Simulation summary

Q: What does r2SCAN meta-GGA give for Sr₃Cd₃Sb₄ (space group I4̄3d, cubic)?
A: The high-frequency dielectric constant ε∞ is 16.93.

Task: estimate the r2SCAN meta-GGA result for NaZnSb (sodium zinc antimonide) (space group P6₃mc, hexagonal).
Answer: ρ_calc 5.16 g/cm3, formation energy ΔEcp relative to the most competing phases 6 meV per atom and cohesion energy 2.11 eV per atom

Q: What does r2SCAN meta-GGA give for Ti2CoGa (space group Fm-3m)?
A: The net spin moment is 0.00 μB per atom.

Task: estimate the DFT (PBE) result for MnVO4 (space group C2/c).
Answer: largest site-resolved magnetic moment 3.08 μ_B, saturation magnetization 0.00 T and min(E_non-FM) − EFM -19 meV per magnetic atom

Q: What does DFT (PBEsol) give for Ba2GaSiC6 (space group P-6m2)?
A: The ρ_calc is 4.55 g/cm3 and the total density of states (TDOS) at EF is 0.23 per eV per atom.

Task: estimate the a learned potential, harmonic, on a structure that the potential relaxed and DFT didn't result for La₃(CN₂)₄I (space group P2₁/m, monoclinic).
Answer: minimum optical mode frequency at Γ from a machine-learning force field (MLFF, imaginary modes negative) 21 1/cm, highest Γ-point phonon frequency without LO-TO splitting (machine-learning potential) 2052 1/cm, lowest phonon frequency at cell-doubling wavevectors from a machine-learning potential (negative if imaginary) 10 1/cm, wavenumber of the largest imaginary mode from a machine-learned force field (written as negative, 0 if absent) 0 1/cm, maximum phonon frequency (machine-learning potential) 2224 1/cm and ⟨ωph⟩ (ML potential) 521 1/cm

Task: estimate the anisotropic Eliashberg theory in PBEsol result for LuHfPb (space group P4/nmm, tetragonal).
Answer: anisotropic Eliashberg Tc 0.0 K

Q: What does rev-vdW-DF2 give for TlIrCl6 (space group R-3m)?
A: The ρ_calc is 4.25 g/cm3 and the formation energy ΔEcp relative to the most competing phases is 41 meV per atom.